monoclinic Sr₃LaMn₄O₁₀ (No. 6)
functional: r²SCAN+U
magnetic moment: 0.0 μB/atom

monoclinic WSnSSe₃ (No. 8)
functional: r²SCAN+rVV10
density of states within about 0.2 eV of the Fermi level: 0.255 states/eV per atom

orthorhombic C₆H₁₈AlCl₃N₂ (No. 62)
functional: r²SCAN+D3(BJ)
remark: doubtful
hole mass (harmonic mean over directions): 3.018 m_e

tetragonal NaCmMo₂O₈ (No. 82)
functional: DFT (r2SCAN)
electron effective mass: 2.30 m_e

CaAl2Se4 (I-42m)
functional: DFT (r2SCAN)
density: 3.396 g/cm³
mean distance to the nearest neighbour: 2.467 Å
lattice constant a: 5.450 Å
lattice constant c: 13.50 Å
mean distance from the Ca site to its 4 nearest neighbours: 2.832 Å

rhombohedral YSc₃O₆ (No. 148)
functional: hybrid DFT (HSE06)
volume: 13 Å³/atom

monoclinic Na₂MnGeO₄ (No. 7), (010) slab, NaMnO-terminated, with O, O and Ge beneath, from the bulk band edges
functional: hybrid DFT (HSE06)
surface electron affinity: 2.0 eV

monoclinic Rb₃Sc₂USe₆ (No. 12)
functional: r²SCAN+rVV10
field gradient Vzz (Sc): 0.146 ×10²¹ V/m²
field gradient's asymmetry (Sc): 0.47
quadrupole coupling size (Sc): 0.775 MHz
highest NQR line (Sc): 0.162 MHz

monoclinic Pd₆Cu₆InSn₂ (No. 12)
functional: PET-MAD-S 1.6 (machine-learned potential)
formation energy: -0.2 eV/atom

orthorhombic Ba(BF₄)F (No. 31)
functional: DFT (r2SCAN)
strongest Raman line: 787 cm-1
strongest Raman line percent of area: 20
strongest Raman line efficiency: 9.8 ×10⁻⁹ per cm per sr
total Raman efficiency: 50 ×10⁻⁹ per cm per sr
mean electronic permittivity: 2.14

orthorhombic Fe₂Pt (No. 71)
functional: DFT (r2SCAN)
calculated band gap: 0.0 eV

PdF2-type magnesium fluoride, electrons
functional: HSE06 + SOC
Seebeck coefficient at 300 K (doping 1e+18 per cm³): -406 μV/K
Seebeck coefficient at 300 K (doping 1e+19 per cm³): -215 μV/K
Seebeck coefficient at 300 K (doping 1e+20 per cm³): -69 μV/K